Q: What does r2SCAN with HSE06 band edges give for the AlGaSb<sub>2</sub> (110)–Nb<sub>3</sub>In interface (remark: this method failed its lab check)?
A: The electron barrier is 0.57 eV and the hole barrier is 0.27 eV.

Q: What does r2SCAN+rVV10 shifted to the HSE06 gap give for RbCuMgS2 (Cmme)?
A: The refractive index at long wavelengths is 2.04, the electronic permittivity is 4.17, the refractive index at 589 nm is 2.12, the birefringence at long wavelengths is 0.047, the birefringence at 589 nm is 0.058 and the Abbe number is 19.

Task: estimate the r2SCAN+rVV10 with HSE06 band edges result for K (111)/hexagonal BN (0001) (remark: this method failed a lab check: a barrier's change between two metals on one substrate).
Answer: electron barrier 0.526 eV and hole barrier 4.99 eV

Task: estimate the r2SCAN+rVV10 result for amorphous germanium-arsenic-selenium (22 at.% Ge, 44 at.% As and 34 at.% Se) (remark: a learned potential made the glass).
Answer: harmonic heat capacity (100 K) 0.219 J/(g K), harmonic heat capacity (150 K) 0.267 J/(g K), harmonic heat capacity (200 K) 0.291 J/(g K), harmonic heat capacity (250 K) 0.303 J/(g K), harmonic heat capacity (300 K) 0.311 J/(g K) and harmonic heat capacity (400 K) 0.319 J/(g K)

Q: What does r2SCAN+rVV10 with HSE06 band edges give for the ZrSe<sub>3</sub>/Cu<sub>2</sub>WS<sub>4</sub> vdW heterojunction (remark: this method failed a lab check: barrier for holes)?
A: The hole barrier from the lower sheet into the upper is -0.526 eV.

Task: estimate the DFT-r2SCAN result for MnAg2Au6 (C2/m).
Answer: bulk modulus 135 GPa

Q: What does r2SCAN+rVV10 give for AsS<sub>2</sub>Te (#1)?
A: The bulk modulus is 8 GPa.

Q: What does DFT-HSE06 give for an O self-interstitial in amorphous TeO<sub>2</sub> (remark: this method missed its lab check; a learned potential made the glass)?
A: The standard deviation over sites of the vertical level above valence band (charge +1 to 0) is 0.54 eV, the standard deviation over sites of the vertical level above valence band (charge 0 to -1) is 0.02 eV, the standard deviation over sites of the vertical level above valence band (charge -1 to 0) is 0.27 eV and the standard deviation over sites of the vertical level above valence band (charge -1 to -2) is 0.17 eV.

Q: What does DFT-r2SCAN give for C<sub>5</sub>Si<sub>4</sub>Sn (#44)?
A: The longitudinal speed of sound in a polycrystal is 10.08 km/s, the transverse speed of sound in a polycrystal is 6.340 km/s and the elastic Debye temperature is 925.8 K.

Q: What does Boltzmann equation in r2SCAN+rVV10 give for GaIrSe<sub>3</sub> (#164)?
A: The share of the lattice thermal conductivity that is tunnelling between modes at 300 K by the Boltzmann equation in r2SCAN is 0.00 % and the mean width of the phonons, as a share of their frequency, at 300 K by the Boltzmann equation in r2SCAN is 0.50 %.

Task: estimate the r2SCAN and r2SCAN+rVV10 result for AgHfRbTe<sub>3</sub> (#11).
Answer: highest polar longitudinal frequency 184 cm-1

Task: estimate the r2SCAN+rVV10 result for the Cu (100)/Ge (100) interface (remark: this method failed a lab check: work of separation).
Answer: work of separation 2.13 J/m²

Task: estimate the DFT-r2SCAN result for L12 TiZn<sub>3</sub> (#221).
Answer: strongest Raman line efficiency 0 ×10⁻⁹ per cm per sr and total Raman efficiency 0 ×10⁻⁹ per cm per sr

Task: estimate the DFT-r2SCAN result for O<sub>4</sub>RhV (#63).
Answer: energy above hull 0.0 meV/atom, cohesive energy 5.44 eV/atom and density 5.02 g/cm³

Q: What does DFT-r2SCAN give for As<sub>3</sub>BiP<sub>2</sub>Sc<sub>6</sub> (#12)?
A: The interband ε2 (3 eV) is 13 and the interband ε2 (5 eV) is 8.1.

Task: estimate the r2SCAN shifted to the HSE06 gap result for BaPuO3 (Pm-3m).
Answer: onset of direct absorption at 10 per μm 4.36 eV, direct absorption at 589 nm 0.00 per μm and efficiency of an ideal solar cell 0.5 μm thick by direct absorption 0.0 %

Task: estimate the r2SCAN with HSE06 band edges result for Fe replacing Mg in 1:2 ordered perovskite Ba<sub>3</sub>MgO<sub>9</sub>Ta<sub>2</sub> (remark: further charges may be stable).
Answer: zero phonon line (hole capture at charge 0) 3.06 eV, relaxation energy (hole capture at charge 0) 0.81 eV, mean phonon energy (hole capture at charge 0) 83 meV, lower bound on the Huang Rhys factor (hole capture at charge 0) 9.7, classical barrier to nonradiative capture (hole capture at charge 0) 1.57 eV and emission peak if radiative (hole capture at charge 0) 2.25 eV

Q: What does DFT-PBEsol give for In3AlP2As2 (P3m1) (-4.5% uniaxial strain along [1-100])?
A: The lowest optical phonon at the zone centre (negative if imaginary) is 33.58 cm⁻¹.

Q: What does DFT-r2SCAN give for CdF<sub>12</sub>Hg<sub>4</sub> (#139)?
A: The states at the Fermi level is 0.31 per eV per atom.

Q: What does DFT-r2SCAN give for CaPt3Sn2 (P6/mmm)?
A: The volume is 20 Å³/atom.

Q: What does r2SCAN with spin–orbit coupling give for Bi<sub>2</sub>K<sub>2</sub>Se<sub>6</sub>Sn (#162)?
A: The valence spin splitting is 0.00 meV, the valence spin splitting coefficient α is 0.00 eV Å, the conduction spin splitting is 0.00 meV and the conduction spin splitting coefficient α is 0.00 eV Å.

Task: estimate the HSE06 with spin–orbit coupling result for holes in SrZn2Sb2 (P-3m1).
Answer: Seebeck coefficient at 600 K (doping 1e+18 per cm³) -57 μV/K, Seebeck coefficient at 600 K (doping 1e+19 per cm³) 155 μV/K and Seebeck coefficient at 600 K (doping 1e+20 per cm³) 101 μV/K

Task: estimate the DFT-r2SCAN result for a (001)-oriented surface of CuO<sub>6</sub>PtSr<sub>3</sub> (#15) (outermost layer O, subsurface SrCu, from the bulk band edges).
Answer: surface ionization energy 4.1 eV

Q: What does r2SCAN+rVV10 with HSE06 band edges give for Li on Sr's site in SrAl2Se4 (Cccm) (remark: further charges may be stable)?
A: The emission width at 300 K (electron capture at charge 0) is 0.36 eV.

Task: estimate the DFT-HSE06 result for La3ReO8 (Cmcm).
Answer: electronic permittivity 4.76, refractive index 2.18, birefringence 0.033, reflectance below the gap 0.138 and electronic polarisability 22.4 Å³ per formula unit

Task: estimate the GW (G0W0@r2SCAN) result for Zn3BeTe4 (P-43m).
Answer: computed least direct gap 3.16 eV, quasiparticle weight at valence top 0.79, quasiparticle weight at conduction bottom 0.80, computed band gap with spin-orbit coupling 2.88 eV and computed least direct gap with spin-orbit coupling 2.88 eV

Q: What does PET-OMAD-S (machine-learned potential) give for AgAlSeS (I212121)?
A: The volume is 22 Å³/atom.

Q: What does DFT (LDA) give for Cu2CrS4 (P-42m)?
A: The lowest optical phonon at the zone centre (negative if imaginary) is 98.75 cm⁻¹.

Q: What does DFT-r2SCAN give for GaGeSc (#65) (remark: metallic, and in good metals electrons carry most of the heat)?
A: The bulk over shear modulus is 1.96, the longitudinal sound speed is 4.96 km/s, the transverse sound speed is 2.73 km/s, the mean sound speed is 3.04 km/s, the Debye temperature is 347 K and the minimum lattice thermal conductivity is 0.85 W/(m K).

Q: What does DFT-r2SCAN give for MgPdSc (#107)?
A: The unscreened plasma energy of free electrons is 3.71 eV, the least unscreened plasma energy over polarisations is 2.23 eV, the lowest plasmon is 12.32 eV, the plasmonic quality −ε1/ε2 at 633 nm is 0.31, the sunlight absorbed by an opaque piece is 43 % and the daylight through a 10 nm film is 35 %.

Q: What does DFT-r2SCAN give for BeCr<sub>4</sub>S<sub>8</sub>Zn (#216)?
A: The mean Bader charge (Zn) is 0.98 e, the mean Bader charge (Be) is 1.68 e, the mean Bader charge (Cr) is 1.42 e and the mean Bader charge (S) is -1.04 e.

Task: estimate the r2SCAN+U result for Ag2FeSbO6 (P21/c).
Answer: Curie Weiss temperature -61 K